{"formula": "RhV₃Sc₂", "sg": "R3̄m", "xc": "SevenNet-0 (machine-learned potential)", "unit cell volume (hexagonal axes) [Å³]": 306.6, "number of formula units Z": 3}
{"formula": "Ag₃SbCl₆", "sg": "C2/m", "xc": "DFT (r2SCAN)", "cell volume [Å³]": 1042, "number of formula units Z": 4}
{"formula": "VYS₄", "sg": "I4₁/a", "xc": "PBE0-1/3+SOC", "cell volume (Z = 4) [Å³]": 514.7, "volume per atom [Å³]": 21.45}
{"formula": "La2Pd4Al3Ge", "sg": "P-4m2", "xc": "DFT (r2SCAN)", "unit cell volume [Å³]": 196.4, "number of atoms in the cell": 10, "volume per atom [Å³]": 19.64}
{"formula": "VCdNaO₄", "sg": "Cmcm", "xc": "DFT (r2SCAN)", "volume of the conventional unit cell (28 atoms) [Å³]": 380.5, "volume per atom [Å³]": 13.59}
{"formula": "ZnSrGe₂", "sg": "Cmcm", "xc": "DFT (r2SCAN)", "unit cell volume (Z = 4) [Å³]": 353.4, "volume per atom [Å³]": 22.09}
{"formula": "InCdSbS", "sg": "Cm", "xc": "DFT (r2SCAN)", "cell volume [Å³]": 243.7, "number of atoms in the cell": 8}
{"formula": "A15 Nb₃Si", "sg": "Pm3̄n", "xc": "DFT (PBEsol)", "volume of the unit cell [Å³]": 129.6, "number of formula units Z": 2}
{"formula": "trichromium silicide (Cr₃Si)", "sg": "Fm3̄m", "xc": "DFT (r2SCAN)", "remark": "doubtful", "unit cell volume [Å³]": 192.9, "number of atoms in the cell": 16, "volume per atom [Å³]": 12.05}
{"formula": "AlInO₃", "sg": "P6₃/mmc", "xc": "DFT (PBEsol)", "cell volume [Å³]": 109.1, "number of formula units Z": 2}
{"formula": "iron monoboride (FeB)", "sg": "P6̄m2", "xc": "DFT (PBEsol)", "volume of the unit cell (2 atoms) [Å³]": 15.94, "volume per atom [Å³]": 7.968}
{"formula": "aluminum nitride (AlN)", "sg": "P4₂/mnm", "xc": "PBEsol+D3(BJ)", "unit-cell volume (Z = 4) [Å³]": 86.07}
{"formula": "Sn3S5Se", "sg": "P31m", "xc": "HSE06+D3(BJ)", "unit-cell volume [Å³]": 200.4, "number of formula units Z": 1}
{"formula": "SnSr₂SiO₆", "sg": "Fm3̄m", "xc": "DFT (r2SCAN)", "cell volume [Å³]": 456.0, "number of formula units Z": 4, "volume per atom [Å³]": 11.40}
{"formula": "TaTiEuO₆", "sg": "Cm", "xc": "DFT (r2SCAN)", "volume of the unit cell [Å³]": 238.0, "number of formula units Z": 2}
{"formula": "fluorite-type In₂Pt", "xc": "DFT (PBE)", "unit cell volume (12 atoms) [Å³]": 275.3}
{"formula": "LiGaSiAs2Te", "sg": "Cc", "xc": "r²SCAN+rVV10", "cell volume [Å³]": 577.0, "number of formula units Z": 4}
{"formula": "AuNa₃O₃", "sg": "P4₂/mnm", "xc": "DFT (r2SCAN)", "volume of the conventional unit cell [Å³]": 394.8, "number of formula units Z": 4, "volume per atom [Å³]": 14.10}
{"formula": "SnZn₄Au₃Ba₂", "sg": "P4̄m2", "xc": "DFT (r2SCAN)", "volume of the unit cell (Z = 1) [Å³]": 232.3}
{"formula": "O₂H₄SeBr₂", "sg": "P1", "xc": "r²SCAN+D4", "cell volume V (Z = 1) [Å³]": 158.0}
{"formula": "GaY₃O", "sg": "Pm3̄m", "xc": "TM", "cell volume V (5 atoms) [Å³]": 101.8}
{"formula": "Al₂Ga₄HgAgY₂", "sg": "C222", "xc": "DFT (r2SCAN)", "unit cell volume (Z = 2) [Å³]": 387.5}
{"formula": "dhcp aluminum", "xc": "DFT (PBEsol)", "cell volume V [Å³]": 64.93, "number of atoms in the cell": 4, "volume per atom [Å³]": 16.23}
{"formula": "Ni₂Li₇", "sg": "P3̄1m", "xc": "MACE-MPA-0 (machine-learned potential)", "unit cell volume (Z = 1) [Å³]": 132.8}